Calculated properties

[r2SCAN meta-GGA] NiSb on Ga2AsSb(001): interfacial energy σ = 0.73 J m-2
[r2SCAN meta-GGA] Tl/ZnS(110): interfacial energy σ = 0.405 J m-2
[r2SCAN meta-GGA] ErSi/ZnS(001): interfacial energy σ = -1.02 J m-2
[r2SCAN meta-GGA] Al/O-terminated diamond(111): interfacial energy σ = -6.98 J m-2
[r2SCAN meta-GGA] V3Sn/H-terminated diamond(111): interfacial energy σ = 1.04 J m-2
[r2SCAN meta-GGA] VP on 3C-SiC(001): interfacial energy σ = 2.15 J m-2
[r2SCAN meta-GGA] ZrVSi/AlN(000-1): interfacial energy σ = 1.91 J m-2
[r2SCAN meta-GGA] HfRu on AlGaN2(10-10): interfacial energy σ = 1.24 J m-2
[r2SCAN meta-GGA] NbCrN/AlGaAs2(001): interfacial energy σ = 0.46 J m-2
[r2SCAN meta-GGA] VSi2/3C-SiC(110): interfacial energy σ = 2.65 J m-2
[r2SCAN meta-GGA] Y on BAs(001): interfacial energy σ = -2.09 J m-2
[r2SCAN meta-GGA] SrSi/Si(111): interfacial energy σ = 0.49 J m-2
[r2SCAN meta-GGA] TiAl3/3C-SiC(110): interfacial energy σ = 2.42 J m-2
[r2SCAN meta-GGA] Lu5Si3/Si(100), with segregated In: interfacial energy σ = 0.86 J m-2
[r2SCAN meta-GGA] TiSi/BP(001): interfacial energy σ = 1.12 J m-2
[r2SCAN meta-GGA] PtAl2/CdS(10-10): interfacial energy σ = 0.59 J m-2
[r2SCAN meta-GGA] Ni/CdTe(110): interfacial energy σ = 1.40 J m-2
[r2SCAN meta-GGA] RhGa on ZnTe(001): interfacial energy σ = 0.97 J m-2
[r2SCAN meta-GGA] Y2In/AlN(0001): interfacial energy σ = 1.32 J m-2
[r2SCAN meta-GGA] SrVO3/Cd2SeTe(001): interfacial energy σ = 0.05 J m-2
[r2SCAN meta-GGA] Pd3Sn/ZnTe(110): interfacial energy σ = 0.89 J m-2
[r2SCAN meta-GGA] Pt7Cu/4H-SiC(0001): interfacial energy σ = -0.79 J m-2
[r2SCAN meta-GGA] VIr/diamond(100): interfacial energy σ = 4.12 J m-2
[r2SCAN meta-GGA] CoAs/GaN(000-1): interfacial energy σ = 1.54 J m-2
[r2SCAN meta-GGA] Sc3Si5 on AlGaAs2(001): interfacial energy σ = 0.254 J m-2
[r2SCAN meta-GGA] Eu/CdSe(0001): interfacial energy σ = -3.94 J m-2
[r2SCAN meta-GGA] RhGe/Ge(110): interfacial energy σ = 0.964 J m-2
[r2SCAN meta-GGA] ScCu/AlN(000-1): interfacial energy σ = 1.15 J m-2
[r2SCAN meta-GGA] Zr3Cu4Si2 on InP(001): interfacial energy σ = 0.08 J m-2
[r2SCAN meta-GGA] NiGe/O-terminated diamond(111): interfacial energy σ = -2.42 J m-2